Computed values

* RbLi2AsI6 [R-3, No. 148]: r²SCAN+rVV10 magnitude of the Li quadrupole coupling constant 0.0065 MHz, highest NQR transition frequency for Li 0.0033 MHz, Vzz(As) 0.077 ×10²¹ V/m², EFG asymmetry (As) 0.00, magnitude of the As quadrupole coupling constant 0.576 MHz, highest NQR transition frequency for As 0.288 MHz
* LaZn2Al [Cmcm, No. 63]: DFT (r2SCAN) magnitude of the Zn quadrupole coupling constant 6.66 MHz, highest NQR transition frequency for Zn 1.99 MHz, Vzz(Al) -1.10 ×10²¹ V/m², EFG asymmetry (Al) 0.42, magnitude of the Al quadrupole coupling constant 3.89 MHz, highest NQR transition frequency for Al 1.13 MHz
* BiTiTeO6 [P-31c, No. 163]: DFT (r2SCAN) magnitude of the Ti quadrupole coupling constant 6.89 MHz, highest NQR transition frequency for Ti 1.48 MHz, Vzz(Te) 2.08 ×10²¹ V/m², EFG asymmetry (Te) 0.00, Vzz(O) 8.52 ×10²¹ V/m², EFG asymmetry (O) 0.63
* CsKCdI4 [P21/m, No. 11]: r²SCAN+rVV10 magnitude of the K quadrupole coupling constant 1.16 MHz, highest NQR transition frequency for K 0.617 MHz, Vzz(Cd) 1.57 ×10²¹ V/m², EFG asymmetry (Cd) 0.61
* SrLa2Rh4As4 [Pmmm, No. 47]: DFT (r2SCAN) magnitude of the La quadrupole coupling constant 20.1 MHz, highest NQR transition frequency for La 4.30 MHz
* NaMoO(PO4) [C2/c, No. 15]: r²SCAN+U magnitude of the Mo quadrupole coupling constant 9.00 MHz, highest NQR transition frequency for Mo 2.57 MHz, Vzz(P) -0.42 ×10²¹ V/m², EFG asymmetry (P) 0.68
* SrPt4Ge2 [P42/mnm, No. 136]: DFT (r2SCAN) magnitude of the Ge quadrupole coupling constant 24.3 MHz, highest NQR transition frequency for Ge 4.05 MHz
* Mg4PdZn2 [R-3m, No. 166]: DFT (r2SCAN) magnitude of the Zn quadrupole coupling constant 1.17 MHz, highest NQR transition frequency for Zn 0.351 MHz
* TiNbC [R-3m, No. 166]: DFT (r2SCAN) magnitude of the Nb quadrupole coupling constant 11.7 MHz, highest NQR transition frequency for Nb 1.96 MHz, Vzz(C) 0.53 ×10²¹ V/m², EFG asymmetry (C) 0.00
* CrNiAs2 [Pnnm, No. 58]: DFT (r2SCAN) magnitude of the Ni quadrupole coupling constant 7.41 MHz, highest NQR transition frequency for Ni 3.78 MHz, Vzz(As) 16.9 ×10²¹ V/m², EFG asymmetry (As) 0.49, magnitude of the As quadrupole coupling constant 127 MHz, highest NQR transition frequency for As 66.0 MHz
* CaRu2Ge2 [Fddd, No. 70]: DFT (r2SCAN) magnitude of the Ru quadrupole coupling constant 102 MHz, highest NQR transition frequency for Ru 30.7 MHz, Vzz(Ge) 17.9 ×10²¹ V/m², EFG asymmetry (Ge) 0.64, magnitude of the Ge quadrupole coupling constant 84.9 MHz, highest NQR transition frequency for Ge 13.7 MHz
* LaO [Fddd, No. 70]: r²SCAN+rVV10 magnitude of the O quadrupole coupling constant 0.572 MHz, highest NQR transition frequency for O 0.166 MHz
* SrIn2Cl8 [P2/c]: r²SCAN+rVV10 magnitude of the In quadrupole coupling constant 105 MHz, highest NQR transition frequency for In 16.9 MHz
* Na2MoF6 [P42/mnm, No. 136]: r²SCAN+U magnitude of the Mo quadrupole coupling constant 8.46 MHz, highest NQR transition frequency for Mo 2.54 MHz
* MgCo6AsP3 [Amm2]: DFT (r2SCAN) magnitude of the As quadrupole coupling constant 62.3 MHz, highest NQR transition frequency for As 32.8 MHz
* BiMn2PtO8 [Cmmm]: r²SCAN+U magnitude of the Mn quadrupole coupling constant 14.5 MHz, highest NQR transition frequency for Mn 4.33 MHz
* Ca2InSbN [P4/mmm, No. 123]: DFT (r2SCAN) magnitude of the In quadrupole coupling constant 307 MHz, highest NQR transition frequency for In 51.2 MHz, Vzz(Sb) -16.2 ×10²¹ V/m², EFG asymmetry (Sb) 0.00, magnitude of the Sb quadrupole coupling constant 213 MHz, highest NQR transition frequency for Sb 63.9 MHz
* CsSc(SeO3)2 [Pnma, No. 62]: DFT (r2SCAN) magnitude of the Sc quadrupole coupling constant 5.50 MHz, highest NQR transition frequency for Sc 1.13 MHz
* CaMgZn2Al [I-4m2, No. 119]: DFT (r2SCAN) magnitude of the Mg quadrupole coupling constant 0.696 MHz, highest NQR transition frequency for Mg 0.209 MHz, Vzz(Zn) 2.24 ×10²¹ V/m², EFG asymmetry (Zn) 0.58, magnitude of the Zn quadrupole coupling constant 6.60 MHz, highest NQR transition frequency for Zn 1.87 MHz
* double perovskite Sr2ErRuO6: DFT (r2SCAN) magnitude of the Ru quadrupole coupling constant 4.90 MHz, highest NQR transition frequency for Ru 1.30 MHz
* Ni2RuAl3 [P4/mmm, No. 123]: DFT (r2SCAN) magnitude of the Ru quadrupole coupling constant 55.2 MHz, highest NQR transition frequency for Ru 16.6 MHz
* Ti3NiAl3Si2 [P-62m, No. 189]: DFT (r2SCAN) magnitude of the Ni quadrupole coupling constant 6.64 MHz, highest NQR transition frequency for Ni 3.32 MHz, Vzz(Al) -1.03 ×10²¹ V/m², EFG asymmetry (Al) 0.20, magnitude of the Al quadrupole coupling constant 3.66 MHz, highest NQR transition frequency for Al 1.09 MHz
* Co8NiSi4B2 [I-42m]: DFT (r2SCAN) magnitude of the B quadrupole coupling constant 0.708 MHz, highest NQR transition frequency for B 0.368 MHz
* Sc8InGa2 [Immm]: DFT (r2SCAN) magnitude of the Ga quadrupole coupling constant 20.0 MHz, highest NQR transition frequency for Ga 11.3 MHz
* SrCaSn2Br8 [P2/m, No. 10]: r²SCAN+rVV10 magnitude of the Ca quadrupole coupling constant 0.573 MHz, highest NQR transition frequency for Ca 0.116 MHz, Vzz(Sn) -1.56 ×10²¹ V/m², EFG asymmetry (Sn) 0.46
* Rb2MnBr5 [I4mm]: r²SCAN+U+rVV10 magnitude of the Mn quadrupole coupling constant 10.8 MHz, highest NQR transition frequency for Mn 3.23 MHz
* Mg2In6Bi [C2/m]: DFT (r2SCAN) magnitude of the Bi quadrupole coupling constant 341 MHz, highest NQR transition frequency for Bi 56.5 MHz
* C16H16CuN2O10 [P-1, No. 2]: r²SCAN+rVV10 magnitude of the Cu quadrupole coupling constant 87.2 MHz, highest NQR transition frequency for Cu 44.1 MHz
* Ca2AlVO6 [C2/m, No. 12]: DFT (r2SCAN) magnitude of the Al quadrupole coupling constant 0.465 MHz, highest NQR transition frequency for Al 0.137 MHz, Vzz(V) 0.55 ×10²¹ V/m², EFG asymmetry (V) 0.73, magnitude of the V quadrupole coupling constant 0.689 MHz, highest NQR transition frequency for V 0.139 MHz
* BaZn4Sn3 [P4/mmm, No. 123]: DFT (r2SCAN) magnitude of the Zn quadrupole coupling constant 6.36 MHz, highest NQR transition frequency for Zn 1.82 MHz
* Nb2InC [R-3m, No. 166]: DFT (r2SCAN) magnitude of the In quadrupole coupling constant 442 MHz, highest NQR transition frequency for In 73.7 MHz, Vzz(C) 0.18 ×10²¹ V/m², EFG asymmetry (C) 0.00
* ScIrAl2 [Cmcm, No. 63]: DFT (r2SCAN) magnitude of the Al quadrupole coupling constant 7.51 MHz, highest NQR transition frequency for Al 2.22 MHz